First-principles data

Task: estimate the PBEsol with the coupling to phonons result for Li4RhH5 (#87).
Answer: Sommerfeld coefficient γ 5.40 mJ/(mol K²)